DFT results

r²SCAN+rVV10 with HSE06 band edges gives the TiAl(101)/BaPdS₂(110) contact (remark: this method failed a lab check: a barrier's change between two metals on one substrate) an Ec − EF at the interface of 0.120 eV and an EF − Ev at the interface of 1.08 eV.

r²SCAN+rVV10 with HSE06 band edges predicts that the Nb₅Se₄(100)/CuGaS₂(103) contact (remark: this method failed a lab check: a barrier's change between two metals on one substrate) has an Ec − EF at the interface of 1.16 eV and an EF − Ev at the interface of 1.02 eV.

r²SCAN+rVV10 with HSE06 band edges gives the Au(111)/AlF₃(101̄1) contact, fit 2 (remark: this method failed a lab check: a barrier's change between two metals on one substrate) an Ec − EF at the interface of 2.23 eV and an EF − Ev at the interface of 8.52 eV.

r²SCAN with hybrid band edges predicts that amorphous Al0.8Si0.2O1.6 on GaN (remark: a learned potential made the glass; this method failed a lab check: barrier for electrons) has an electron barrier height of 3.17 eV.

r²SCAN+rVV10 with HSE06 band edges gives Ce(111)/AlN(112̄0) an Ec − EF at the interface of 2.61 eV.

r²SCAN with HSE06 band edges predicts that the ScSi–Si(110) interface, with In segregation (remark: this method failed its lab check) has an Ec − EF at the interface of 0.48 eV and an EF − Ev at the interface of 0.64 eV.

r²SCAN with HSE06 band edges predicts that the V₂H–4H-SiC(0001) interface (remark: this method failed its lab check) has an Ec − EF at the interface of 0.66 eV and an EF − Ev at the interface of 2.47 eV.

r²SCAN with HSE06 band edges gives C49-TiSi2 on ZnO(10-10) (remark: this method failed its lab check) an Ec − EF at the interface of -0.37 eV and an EF − Ev at the interface of 2.86 eV.

r²SCAN+rVV10 with HSE06 band edges gives Pb(111)/PbF₂(110) an Ec − EF at the interface of 2.25 eV.

r²SCAN with HSE06 band edges gives the PtGe₂–InAs(100) interface (remark: this method failed a lab check: a barrier's change between two contacts on one III–V crystal; this method failed a lab check: a barrier's change between two nitrides or other such compounds on Si or Ge) an Ec − EF at the interface of -0.298 eV and an EF − Ev at the interface of 0.547 eV.

r²SCAN with hybrid band edges predicts that amorphous Al0.7P0.3O1.8 on GaN (remark: a learned potential made the glass; this method failed a lab check: barrier for electrons) has an electron barrier height of 3.32 eV.

r²SCAN+rVV10 with HSE06 band edges gives Pnnm PtGe2(010) on P42/nmc Zn3P2(001) (remark: this method failed a lab check: a barrier's change between two metals on one substrate) an Ec − EF at the interface of 0.98 eV and an EF − Ev at the interface of 0.19 eV.

r²SCAN+rVV10 with HSE06 band edges predicts that the ML MoSi₂N₄/Nb(100) interface (remark: this method failed a lab check: a barrier's change between two contacts, against spectra) has an Ec − EF at the interface of -0.0475 eV and an EF − Ev at the interface of 2.42 eV.

r²SCAN+rVV10 with HSE06 band edges gives monolayer SnS on Pb(111) (remark: this method failed a lab check: a barrier's change between two contacts, against spectra) an Ec − EF at the interface of 0.751 eV and an EF − Ev at the interface of 1.387 eV.

r²SCAN+rVV10 with HSE06 band edges gives the Nb(110)/ZnGa₂Se₄(100) contact (remark: this method failed a lab check: a barrier's change between two metals on one substrate) an Ec − EF at the interface of 1.19 eV and an EF − Ev at the interface of 1.23 eV.

r²SCAN with HSE06 band edges predicts that HfNi2Si2 on β-Ga2O3(001) (remark: this method failed its lab check) has an Ec − EF at the interface of 0.24 eV and an EF − Ev at the interface of 3.95 eV.

r²SCAN with HSE06 band edges predicts that Zr3Cu4Si2 on 4H-SiC(0001) (remark: this method failed its lab check) has an Ec − EF at the interface of 0.67 eV and an EF − Ev at the interface of 2.46 eV.

r²SCAN+rVV10 with HSE06 band edges gives the WSi₂(001)/AlN(101̄0) contact (remark: this method failed a lab check: a barrier's change between two metals on one substrate) an Ec − EF at the interface of 2.23 eV and an EF − Ev at the interface of 3.41 eV.

r²SCAN+rVV10 with HSE06 band edges predicts that the Ru(0001)/tetragonal GeO₂(100) contact (remark: this method failed a lab check: a barrier's change between two metals on one substrate) has an Ec − EF at the interface of 0.357 eV and an EF − Ev at the interface of 3.39 eV.

HSE06 predicts that C in place of P at the interface of TiN(001) on InP(001) (1.43×10¹⁴ per cm²) (remark: the Fermi level reaches a band edge; an idealized interface; the same calculation in r2SCAN failed its lab check on Si and Ge) has a Schottky barrier height for electrons of 1.01 eV and a SBH for holes of 0.34 eV.

r²SCAN with HSE06 band edges predicts that the Co₂Si–Ge(100) interface has an Ec − EF at the interface of 0.634 eV and an EF − Ev at the interface of 0.0187 eV.

r²SCAN+rVV10 with HSE06 band edges predicts that the TaS₃(101̄)/Ba₂ZnSb₂(010) contact (remark: this method failed a lab check: a barrier's change between two metals on one substrate) has an Ec − EF at the interface of 0.52 eV and an EF − Ev at the interface of 0.10 eV.

HSE06 predicts that interfacial Sb on Ge lattice sites at the Al(001)/Ge(001) contact (areal density 1.55 × 10¹⁴ cm⁻²) (remark: an idealized interface; the same calculation in r2SCAN failed its lab check) has a Schottky barrier height for electrons of 0.38 eV and a SBH for holes of 0.37 eV.

r²SCAN with HSE06 band edges predicts that the RhSi–AlN(101̄0) interface (remark: this method failed its lab check) has an Ec − EF at the interface of 2.58 eV and an EF − Ev at the interface of 3.02 eV.